Calculated properties

With r2SCAN meta-GGA, we obtain for tetragonal Ni9Ge2S2 in #119 a bulk modulus B_0 of 177 GPa.
Calculations on cubic Tl2Pt2O7 in #227 with HSE06 hybrid DFT yield an optical dielectric constant of 7.27, a refraction index of 2.70, a birefringence of 0.000, a reflectance in the transparent region below the gap of 0.211 and an electronic polarizability α_e of 21.3 Å³ per formula unit.
With r2SCAN meta-GGA, we obtain for tetragonal Cs3BeF5 in #140 a shear modulus of 12.1 GPa, an elastic modulus of 31.7 GPa, a Poisson coefficient of 0.31, a crystal density of 4.53 g/cm^3, a bulk modulus −V(∂P/∂V) of 27.4 GPa and an elastic anisotropy (universal index) of 0.28.
Calculations on Ca5Mg4In4 in I4/m with r2SCAN meta-GGA yield a bulk modulus −V(∂P/∂V) of 35.7 GPa.
Calculations on cubic CsO4Br in #216 with HSE06 hybrid DFT yield a minimum optical phonon frequency ω_min at the Γ point (imaginary modes negative) of -55.53 1/cm.
With r2SCAN meta-GGA, we obtain for alpha-TeO2 in #92 a rate of change of the top mode's frequency with pressure of -0.8 cm-1/GPa, a Grüneisen parameter γ_i of the highest-wavenumber mode of -0.04, a γ_min for phonon modes with ω ≥ 50 cm-1 of -0.13 and a bulk modulus of elasticity of 40 GPa. In experiments on it, the bulk modulus is 43.7 GPa (paratellurite, 298 K, adiabatic).
With HSE06+D3, we obtain for Bi4As2Se3 in P-3m1 (-1% uniaxial strain along [1-100]) a computed direct band gap of 0.815 eV, a strain energy per atom of 0.853 meV/atom and a uniaxial stress (tension positive) of -0.851 GPa.
Calculations on cubic YHfAl4 in #216 with r2SCAN meta-GGA yield a bulk modulus B_0 of 105 GPa.
Calculations on InSiTe3 in C2/m with HSE06 with spin–orbit coupling yield a relaxation-time-normalized electrical conductivity of the undoped crystal at 600 K of 0.00092 ×10¹⁸ per Ω m s and a relaxation-time-normalized electrical conductivity of the undoped crystal at 900 K of 0.034 ×10¹⁸ per Ω m s.
Calculations on tetragonal Ba4SbPO in #107 with r²SCAN+rVV10 yield a principal component of the electric field gradient at the antimony site of -5.85 ×10²¹ V/m², a η_Q(Sb) of 0.00, a Sb NQCC (absolute value) of 76.8 MHz, a highest pure quadrupole resonance frequency of antimony of 23.0 MHz, a principal component of the electric field gradient at the phosphorus site of -1.71 ×10²¹ V/m² and a η_Q(P) of 0.00.
With HSE06 hybrid DFT, we obtain for hexagonal SrHgSn in #186 (uniaxial strain ∥ [0001]: +2%) a minimum optical phonon frequency ω_min at the Γ point (imaginary modes negative) of 43.68 1/cm.
With HSE06 hybrid DFT, we obtain for the (010) surface plane of monoclinic BaSn2O3 in #15 (terminated by 2 Sn, with 2 O beneath, from the bulk band edges) a VBM depth below vacuum of 3.91 eV.
Calculations on Sc2CuC2 in C2/m (-2% uniaxial strain along [001]) with DFT (PBEsol) yield a cell volume per atom of 13.2 A^3/atom.
Calculations on hexagonal BaAgBi in #194 with WC yield a computed VBM–CBM gap of 0.00 eV.
With r2SCAN meta-GGA, we obtain for triclinic Sr4SnN4 in #2 a bulk modulus B_0 of 74 GPa.
Calculations on tetragonal WFe2Pt in #119 with r2SCAN meta-GGA yield a η_Q(W) of 0.00.